| Crystal | Symmetry | System | Functional | E_ads(O) from HSE06 [eV] |
|---|---|---|---|---|
| Ta16CuGe4C8Se8 | R3m | (0001) surface | the study of adsorption in HSE06 (starting from r²SCAN's structures) | 2.88 |